Simulation summary

Ni3Pt4Sn [I4/mmm]; DFT (r2SCAN); ρ: 15.8 g cm⁻³
Sc4SbSeBr4 [P2/c]; DFT (r2SCAN); ρ: 4.40 g cm⁻³; ΔE vs. competing phases: 17 meV per atom; cohesive energy (E_coh): 4.31 eV atom⁻¹; density of states at the Fermi level: 0.38 per eV per atom
Ce3CI5 [P-1]; r2SCAN+U; ρ: 5.14 g cm⁻³
La2YSn2 [P4/mbm]; DFT (r2SCAN); ρ: 6.25 g cm⁻³
tetragonal double perovskite Ba2YTaO6; DFT (r2SCAN); ρ: 7.05 g cm⁻³
Bi2In2O7 [Fd-3m]; DFT (r2SCAN); ρ: 8.34 g cm⁻³; ΔE vs. competing phases: 285 meV per atom; cohesive energy (E_coh): 3.82 eV atom⁻¹; density of states at the Fermi level: 0.48 per eV per atom
a-Sn–Ge–Te (12 at.% Sn, 50 at.% Ge and 38 at.% Te); r2SCAN+rVV10 (remark: a learned potential made the glass); mass density: 5.62 g cm⁻³
a-ZrTaOx (Zr:Ta = 76:24); r2SCAN+rVV10 (remark: a learned potential made the glass); mass density: 6.203 g cm⁻³; elastic modulus: 122.856 GPa; mean number of nearest neighbours around a cation: 6.401; mean bond length ⟨d⟩: 2.100 angstrom; energy of formation: -3.493 eV atom⁻¹
alpha-Ce3Al; DFT (r2SCAN); ρ: 7.03 g cm⁻³; vs measured: density 6.342 g/cm³ (hexagonal, X-ray density)
Ir2Pb [Pnma]; DFT (r2SCAN); ρ: 19.00 g cm⁻³; average nearest-neighbor distance ⟨dNN⟩: 2.711 angstrom; cell length a: 6.051 angstrom; lattice constant b: 4.146 angstrom; unit-cell parameter c: 8.245 angstrom; mean Pb-site bond distance (CN = 12): 2.934 angstrom
CaPbFeNbO6 [R3]; r2SCAN+U; ρ: 6.60 g cm⁻³
Zn3Al2Te6 [C2]; r2SCAN+rVV10; ρ: 5.19 g cm⁻³; ΔE vs. competing phases: 10 meV per atom; cohesive energy (E_coh): 3.04 eV atom⁻¹
Nb3Ru4Al8 [Fm-3m]; DFT (r2SCAN); ρ: 6.65 g cm⁻³; ΔE vs. competing phases: 94 meV per atom; cohesive energy (E_coh): 5.45 eV atom⁻¹; density of states at the Fermi level: 0.44 per eV per atom
NiFe2AsTe2 [P2_1/m]; DFT (r2SCAN); ρ: 6.02 g cm⁻³; ΔE vs. competing phases: 90 meV per atom; cohesive energy (E_coh): 3.66 eV atom⁻¹; density of states at the Fermi level: 0.43 per eV per atom
PtZr7O16 [P1]; DFT (r2SCAN); ρ: 6.41 g cm⁻³; ΔE vs. competing phases: 42 meV per atom; cohesive energy (E_coh): 7.10 eV atom⁻¹
SrVO3 [P6_3/mmc]; DFT (r2SCAN); ρ: 5.19 g cm⁻³; ΔE vs. competing phases: 56 meV per atom; cohesive energy (E_coh): 5.98 eV atom⁻¹; density of states at the Fermi level: 0.24 per eV per atom
Ba2CuSnS5 [Cmc2_1]; r2SCAN+rVV10; ρ: 4.55 g cm⁻³
Sc3Hf2Sb3 [Cmcm]; DFT (r2SCAN); ρ: 7.31 g cm⁻³; ΔE vs. competing phases: 8 meV per atom; cohesive energy (E_coh): 4.91 eV atom⁻¹; density of states at the Fermi level: 0.48 per eV per atom
LuGe2 [Cmcm]; DFT (r2SCAN); ρ: 8.83 g cm⁻³; ΔE vs. competing phases: 8 meV per atom; cohesive energy (E_coh): 4.60 eV atom⁻¹; density of states at the Fermi level: 0.38 per eV per atom
V4Mo [R-3m]; DFT (r2SCAN); ρ: 7.27 g cm⁻³
L10 CoPt [P4/mmm]; DFT (r2SCAN); ρ: 15.79 g cm⁻³; ΔE vs. competing phases: 3 meV per atom; cohesive energy (E_coh): 5.34 eV atom⁻¹; density of states at the Fermi level: 0.70 per eV per atom; vs measured: CoPt (phase not stated): density 15.74 g/cm³ (annealed, partially ordered)
Zr2C [Pnma]; DFT (r2SCAN); ρ: 6.21 g cm⁻³
Nd2FeRhO6 [P4/mmm]; DFT (PBEsol); ρ: 7.923 g cm⁻³; average nearest-neighbor distance ⟨dNN⟩: 2.062 angstrom; cell length a: 3.869 angstrom; unit-cell parameter c: 7.606 angstrom; mean Rh-site bond distance (CN = 6): 1.939 angstrom
CrRu4Ga2Al [R-3m]; DFT (r2SCAN); ρ: 9.64 g cm⁻³; ΔE vs. competing phases: 14 meV per atom; cohesive energy (E_coh): 5.10 eV atom⁻¹; density of states at the Fermi level: 0.79 per eV per atom